DFT results

Formula	Space group	Functional	Result
C18H20N2S2	P-1	r2SCAN+rVV10	average Bader volume of C 10.0 Å3; average Bader volume of H 6.3 Å3; average Bader volume of N 15.4 Å3; average Bader volume of S 25.8 Å3
Ba2Sr3Ga4	P21/c	r²SCAN	average Bader volume of Ba 35.2 Å3; average Bader volume of Sr 24.5 Å3; average Bader volume of Ga 45.7 Å3